DFT results

* tetragonal ZnPt$_{2}$Y$_{3}$ in P4/mmm: MACE-MPA-0 (machine-learned potential) lowest optical phonon frequency at Γ (imaginary shown as negative) 48.26 cm-1